## InBAs2 in R3m
MACE-MPA-0 (machine-learned potential) results
unit cell volume (hexagonal axes): 513.2 Å³
number of atoms in the cell: 24

## LiAgO in P-6m2
r²SCAN results
unit cell volume: 38.55 Å³
number of formula units Z: 1

## Cu2TeBr6 in R-3
optPBE-vdW results
unit cell volume (hexagonal axes): 808.5 Å³
number of atoms in the cell: 27
volume per atom: 29.95 Å³

## Hg2ZnTe3 in Imm2
Stillinger-Weber (force field) results
unit cell volume (12 atoms): 381.7 Å³

## CrTi2N3 in Immm
r²SCAN results
unit cell volume (12 atoms): 111.6 Å³

## NaBaLuF6 in P1
r²SCAN results
unit cell volume (Z = 1): 160.7 Å³
volume per atom: 17.86 Å³

## Ca2AuBi in Immm
optB88-vdW results
unit cell volume: 215.9 Å³
number of atoms in the cell: 8

## TaWCo3Cu in R3m
DFT-LDA results
unit cell volume (hexagonal axes): 213.7 Å³
number of atoms in the cell: 18
volume per atom: 11.87 Å³

## Al3PAsSb in Imm2
DFT-LDA results
unit cell volume (12 atoms): 280.8 Å³

## LaRhAl4Ge2 in P4/mmm
r²SCAN results
unit cell volume (Z = 1): 149.7 Å³

## Ag3PtAlGa in Pm
GGA-PBEsol results
unit cell volume: 189.6 Å³
number of formula units Z: 2

## Ti6PdN in P-1
r²SCAN results
unit cell volume: 121.0 Å³
number of formula units Z: 1